## C15 Os2Pr
DFT (PBEsol) results
remark: 4f levels left out
computed band gap: 0.00 eV

## SnGe3Si10 (R3m, rhombohedral)
hybrid DFT (HSE06) results
density of states within about 0.4 eV of the Fermi energy: 0.047 states/eV per atom

## amorphous 40.7ZrO2·29.4HfO2·13Nb2O5·16.9SrO
r2SCAN+rVV10 results
remark: a learned potential made the glass
harmonic phonon specific heat at 500 K: 0.456 J g⁻¹ K⁻¹
harmonic phonon specific heat at 600 K: 0.471 J g⁻¹ K⁻¹

## CaPdO3 (R-3)
DFT (r2SCAN) results
number of electrons in occupied 4d states per Pd atom: 7.9
DOS-weighted average of E − E_VBM over occupied Pd 4d states: -3.62 eV
number of electrons in occupied 2p states per O atom: 5.0
DOS-weighted average of E − E_VBM over occupied O 2p states: -2.70 eV

## Cu3Ca2Ge (P6_3/mmc, hexagonal)
DFT (r2SCAN) results
Vzz at the Ca nucleus: -0.29 ×10²¹ V/m²
ηQ(Ca): 0.00
size of the Ca NMR quadrupolar coupling CQ: 0.287 MHz
highest nuclear quadrupole resonance frequency of calcium: 0.062 MHz
Vzz at the Cu nucleus: -2.85 ×10²¹ V/m²
ηQ(Cu): 0.67

## Al3Au8Sr3 (C2/m, monoclinic)
DFT (r2SCAN) results
number of electrons in occupied 5d states per Au atom: 9.7
barycentre of the filled part of the Au 5d band referenced to the Fermi energy: -4.89 eV
number of electrons in occupied 3p states per Al atom: 2.6
barycentre of the filled part of the Al 3p band referenced to the Fermi energy: -3.39 eV

## NiAs-type NbS, -0.75% axial strain in the [11-20] direction
DFT (r2SCAN) results
density of states within about 0.2 eV of the Fermi energy: 0.658 states/eV per atom
average Fermi velocity: 5.360 10⁵ m/s
E(ε) − E(0): 0.459 meV/atom
uniaxial stress (tension positive): -1.249 GPa

## C8H8AgF3N4O3S (P-1, triclinic)
r2SCAN+rVV10 results
second-order elastic constant C44: 11.3 GPa
second-order elastic constant C55: 8.9 GPa
second-order elastic constant C66: 6.2 GPa
second-order elastic constant C14: 1.2 GPa
second-order elastic constant C15: -0.2 GPa
second-order elastic constant C16: 1.3 GPa

## Ca2RuPtSn4 (Amm2)
DFT (r2SCAN) results
real permittivity ε′ at 633 nm: 4.9
imaginary part of the relative permittivity at 633 nm: 15

## HfBa2O4 (I4/mmm, tetragonal), oxygen-site nitrogen, 4c (0, 0.5, 0)
r2SCAN with HSE06 band edges results
zero-phonon line (ZPL) for electron capture at q = 0: 2.89 eV
average phonon energy for electron capture in charge state 0: 46 meV

## Ag6La2Sr (P6/mmm, hexagonal)
DFT (r2SCAN) results
absorption cross section per particle volume (C_abs/V) for a small sphere immersed in water, 400 to 700 nm: 36 μm²/μm³
absorption cross section per particle volume (C_abs/V) for a small sphere immersed in water, 700 to 1350 nm: 5.0 μm²/μm³

## MgNa3K3Cl8 (R-3m, rhombohedral)
r2SCAN+rVV10 shifted to the HSE06 gap results
RI (long-wavelength limit): 1.57
electronic dielectric constant: 2.45
real part of the complex refractive index at 589 nm: 1.58
static electronic birefringence: 0.007
birefringence at 589 nm: 0.007
νd: 51

## HgZn2Au2Y2 (C2/m, monoclinic)
MS-PBEl results
density of states within about 0.4 eV of the Fermi energy: 0.497 states/eV per atom

## SnNi14Nb (P4/mmm, tetragonal)
DFT (r2SCAN) results
worst-axis ρ0λ: 18.0 ×10⁻¹⁶ Ω m²
charge-current spin polarization Pj: 28 %

## C (P4_32_12, tetragonal)
DFT (r2SCAN) results
bulk modulus K: 412 GPa
experimental value: C (diamond, Fd-3m): bulk modulus = 442 GPa

## CaSr3S4 (Cmmm, orthorhombic)
HSE06+BSE results
BSE refractive index at 589 nm: 2.358

## Sc5In4Ga (P4/mmm)
DFT (r2SCAN) results
bulk modulus K: 74 GPa

## HgCd3Se4 (Pmn21), Se on Cd's site, site 2a at 0 0.83 0.5, in the growth that favours it most
r2SCAN+rVV10 with HSE06 band edges results
E_form at the VBM (q = +2): 0.73 eV
E_form at the VBM (q = +1): 0.94 eV
E_form at the VBM (q = 0): 1.34 eV
E_form at the VBM (q = -1): 2.75 eV
E_form at the VBM (q = -2): 3.95 eV

## ZnSrBaSe3 (Pnma, orthorhombic)
r2SCAN + SOC results
SOC-induced valence-band spin splitting: 0.00 meV
α (VB spin splitting): 0.00 eV Å
conduction-band spin splitting: 0.00 meV
coefficient α of the linear-in-k spin splitting in the conduction band: 0.00 eV Å

## LaCo4Ge2 (P42/mnm)
DFT (r2SCAN) results
size of the Co NMR quadrupolar coupling CQ: 24.6 MHz
highest nuclear quadrupole resonance frequency of cobalt: 4.84 MHz
Vzz at the Ge nucleus: -2.01 ×10²¹ V/m²
ηQ(Ge): 0.71
size of the Ge NMR quadrupolar coupling CQ: 9.53 MHz
highest nuclear quadrupole resonance frequency of germanium: 1.52 MHz

## WLa6O12 (R-3, rhombohedral), oxygen-site nitrogen, on the 18f position with (x, y, z) = (0.04, 0.86, 0.89)
r2SCAN with HSE06 band edges results
(3+/2+) level relative to the valence band maximum: 0.58 eV
(3+/2+) level's depth below the conduction band minimum: 3.99 eV

## GaNa6P3 (P-1, triclinic)
DFT (r2SCAN) results
minimum Ga–P interatomic distance: 2.32 angstrom
minimum Na–P interatomic distance: 2.86 angstrom

## Zn2GeS4 (I-42m, tetragonal), conduction-band electrons
r2SCAN + SOC results
largest ratio of power factor to scattering time at 300 K with a thermopower of at least 100 μV/K in magnitude: 11 ×10¹⁰ W/(m K² s)

## BiCmCl6 (C2, monoclinic)
r2SCAN+rVV10 results
absolute local spin moment on curium including SOC: 6.51 μ_B
spin contribution to the total magnetic moment with SOC: 6.84 μB per formula unit

## ScBiO4 (Cmmm, orthorhombic)
hybrid DFT (HSE06) results
atomic volume: 12.7 A^3/atom

## GaInMnS4 (R3m, rhombohedral)
r2SCAN+rVV10 results
DOS(EF): 0.13 per eV per atom

## VBi2SbO8 (I-4, tetragonal)
DD-r2SCANH results
computed band gap: 3.91 eV

## 2D heterostructure SnS/WSTe
r2SCAN+rVV10 with HSE06 band edges results
conduction band offset (SnS relative to WSTe): 0.0615 eV

## SnMnMgLaO6 (Pc, monoclinic)
r2SCAN+U results
average spin moment per Mn atom including induced moments: 4 μ_B

## PtPdTi2Ge2 (Pm, monoclinic)
hybrid DFT (HSE06) results
computed band gap: 1.18 eV

## Cu3PSe3S (Cm), interstitial Se, in the growth that favours it most
r2SCAN with HSE06 band edges results
E_form (EF at midgap): 2.39 eV

## PtRh3Ge4 (Pm, monoclinic), (10-1) face, terminated by Ge over Ge and 2 Rh
DFT (r2SCAN) results
workfunction: 4.91 eV